DFT results

Formula, Space group, Method, Result
chalcopyrite In0.5Ga0.5P, -, r²SCAN, maximum Pockels coefficient r_max 2.30 pm/V; maximum electro-optic figure of merit n³r 68.4 pm/V; maximum n³r/ε with ε along the applied field 5.61 pm/V
Tl3TaSe4, I-43m, r2SCAN and r2SCAN+rVV10, maximum Pockels coefficient r_max 0.40 pm/V; maximum electro-optic figure of merit n³r 7.74 pm/V; maximum n³r/ε with ε along the applied field 0.44 pm/V; optical refractive index 2.69
N2O3Zr3, "Cm, monoclinic", r²SCAN, maximum Pockels coefficient r_max 2.59 pm/V; maximum electro-optic figure of merit n³r 33.8 pm/V; maximum n³r/ε with ε along the applied field 1.75 pm/V
AsCaSeY, "R3m, rhombohedral", r2SCAN and r2SCAN+rVV10, maximum Pockels coefficient r_max 1.83 pm/V; maximum electro-optic figure of merit n³r 46.4 pm/V; maximum n³r/ε with ε along the applied field 2.86 pm/V
P5Sb, "Cm, monoclinic", r2SCAN and r2SCAN+rVV10, maximum Pockels coefficient r_max 19.6 pm/V; maximum electro-optic figure of merit n³r 736 pm/V; maximum n³r/ε with ε along the applied field 61.3 pm/V
calcium titanium tin oxide CaTi2SnO6, "Amm2, orthorhombic", r²SCAN, maximum Pockels coefficient r_max 11.9 pm/V; maximum electro-optic figure of merit n³r 133 pm/V; maximum n³r/ε with ε along the applied field 7.43 pm/V
wurtz-stannite CdCu2Se4Si, -, r²SCAN, maximum Pockels coefficient r_max 2.33 pm/V; maximum electro-optic figure of merit n³r 56.5 pm/V; maximum n³r/ε with ε along the applied field 5.20 pm/V
scandium aluminum oxide Sc3AlO6, "Cmc21, orthorhombic", r²SCAN, maximum Pockels coefficient r_max 1.89 pm/V; maximum electro-optic figure of merit n³r 16.3 pm/V; maximum n³r/ε with ε along the applied field 1.02 pm/V
rhodium tantalum oxide RhTaO4, "I41md, tetragonal", r²SCAN, maximum Pockels coefficient r_max 2.74 pm/V; maximum electro-optic figure of merit n³r 55.5 pm/V; maximum n³r/ε with ε along the applied field 2.82 pm/V
BaCu2S3SeSi, "P1, triclinic", r²SCAN, maximum Pockels coefficient r_max 3.26 pm/V; maximum electro-optic figure of merit n³r 42.5 pm/V; maximum n³r/ε with ε along the applied field 4.29 pm/V
Ba-Sn compound Ba3Sn2, "P43212, tetragonal", r²SCAN, maximum Pockels coefficient r_max 0.73 pm/V; maximum electro-optic figure of merit n³r 59.3 pm/V; maximum n³r/ε with ε along the applied field 2.11 pm/V
As2La4O4S5, "P1, triclinic", r²SCAN, maximum Pockels coefficient r_max 6.75 pm/V; maximum electro-optic figure of merit n³r 92.9 pm/V; maximum n³r/ε with ε along the applied field 4.89 pm/V